DFT results

HSE06 gives WPtCd (No. 129) (under biaxial strain of +3% in the (001) plane, other dimensions fixed) a lowest zone-center optical phonon frequency (negative if imaginary) of -32.97 cm^-1.